## TiAlO3 (space group No. 62)
DFT-PBEsol results
unit cell volume (20 atoms): 179.3 Å³

## AgAlSiS$_4$ (space group C2)
DFT (r2SCAN) results
unit-cell volume (Z = 6): 922.7 Å³

## ordered Cs$_{0.5}$Rb$_{0.5}$SrAs (space group P4mm)
vdW-DF3-opt1 results
unit cell volume (6 atoms): 229.7 Å³
volume per atom: 38.29 Å³

## Sr2HfSnS6 (space group P-3m1)
DFT-PBEsol results
unit cell volume: 237.0 Å³
number of atoms in the cell: 10

## AlBN$_2$ (space group R3m)
rev-vdW-DF2 results
unit cell volume (hexagonal axes, 12 atoms): 99.94 Å³

## In$_4$GaP$_3$Sb$_2$ (space group Imm2)
PET-OMat-S (machine-learned potential) results
conventional cell volume: 579.7 Å³
number of formula units Z: 2

## RuIrO$_4$ (space group Cmmm)
DFT (r2SCAN) results
volume of the unit cell (12 atoms): 127.1 Å³

## NaLaZr$_2$O$_6$ (space group P4/mmm)
SevenNet-l3i5 (machine-learned potential) results
unit cell volume: 143.8 Å³
number of atoms in the cell: 10
volume per atom: 14.38 Å³

## Tl$_4$GeS$_4$ (space group Cc)
DFT (r2SCAN) results
cell volume (36 atoms): 1034 Å³

## Fe$_2$Ni$_3$ (space group P4/mmm)
DFT (r2SCAN) results
unit cell volume: 220.6 Å³
number of formula units Z: 4

## Zn$_2$SSe (space group P3m1)
Stillinger-Weber (force field) results
unit cell volume: 170.6 Å³
number of formula units Z: 2
volume per atom: 21.32 Å³

## yttrium(III) selenide (space group R$\bar{3}$m)
rev-vdW-DF2 results
unit cell volume (hexagonal axes): 422.7 Å³
number of formula units Z: 3
volume per atom: 28.18 Å³